Calculated properties

- cubic IrZrLiGe [F-43m, No. 216]: HSE (remark: doubtful: it includes the strain energy of another functional's geometry) E_form -0.93 eV per atom
- tetragonal AlGaAg2Te4 [I-4, No. 82], V_Ga defect, in the growth that favours it most: r²SCAN+rVV10 with HSE06 band edges (remark: further charges may be stable) defect formation enthalpy with the Fermi energy at midgap 1.11 eV
- trigonal HgGeS [P3m1, No. 156], hole carriers: HSE06+SOC thermoelectric power (TEP) at 300 K with doping of 1e+18 per cubic centimetre 619 μV K⁻¹, thermoelectric power (TEP) at 300 K with doping of 1e+19 per cubic centimetre 421 μV K⁻¹, thermoelectric power (TEP) at 300 K with doping of 1e+20 per cubic centimetre 226 μV K⁻¹, thermoelectric power (TEP) at 300 K with doping of 1e+21 per cubic centimetre 67 μV K⁻¹
- cubic TaHf [Fd-3m, No. 227], on the lattice of HfW: HISS lowest zone-center optical phonon frequency (negative if imaginary) -78.46 cm-1
- Rb2SrZn2O4 [C2/m]: HSE theoretical electronic band gap 3.45 eV
- orthorhombic BiEu2SrNa3Sb2 [Amm2, No. 38]: HSE theoretical electronic band gap 1.16 eV
- NbAs2(001) (C2/m)/InGaAs2(112) (P-4m2) [zincblende (110)]: r²SCAN+rVV10 (remark: this method failed a lab check: work of separation) work of separation 1.81 J m⁻²
- γ-silicon nitride, N_Si defect, site 8a at 0.12 0.12 0.12: r²SCAN with HSE06 band edges (remark: further charges may be stable) ZPL for capture of a valence-band hole (initial charge state -1) 2.45 eV, structural relaxation energy after a defect of charge -1 captures a hole 1.08 eV, average phonon energy for hole capture in charge state -1 50 meV, lower bound to the Huang-Rhys S factor for hole capture at a centre in charge state -1 21.5, classical barrier ΔEb for non-radiative hole capture in the -1 charge state 0.43 eV, peak photon energy emitted if hole capture by the -1 charge state is radiative 1.37 eV